Within SCAN, NaCuHgGeS4 (C2) (remark: doubtful: it includes the strain energy of another functional's geometry) is found to have an excess enthalpy over a mechanical mixture of I-42m Na2HgGeS4 and I-42m Cu2HgGeS4 of 17.59 meV/atom.